Simulation summary

- Cd₅S₂Se₂Te [R3m, No. 160]: PET-MAD-S 1.6 (machine-learned potential) conventional cell volume (hexagonal axes) 855.8 Å³, number of formula units Z 3
- ZnCr2Se4 [Fd-3m]: DFT-PBEsol volume of the unit cell 1123 Å³, number of atoms in the cell 56, volume per atom 20.06 Å³
- KBiSTe [R3m, No. 160]: DFT-HSE06 unit cell volume (hexagonal axes, Z = 3) 382.5 Å³
- Pt₄AgIn₅ [P3m1, No. 156]: DFT-r2SCAN conventional cell volume 198.5 Å³, number of formula units Z 1, volume per atom 19.85 Å³
- BaZrN2 [P4/nmm]: MACE-MPA-0 (machine-learned potential) conventional cell volume (8 atoms) 150.4 Å³
- LaRu [Pm-3m, No. 221]: DFT-r2SCAN unit cell volume 44.70 Å³, number of atoms in the cell 2
- La₂NiCuSi₄ [Amm2, No. 38]: DFT-PBEsol volume of the conventional unit cell 284.9 Å³, number of atoms in the cell 16
- MnNbSn₂ [P2₁, No. 4]: PET-OMat-S (machine-learned potential) volume of the conventional unit cell (8 atoms) 156.7 Å³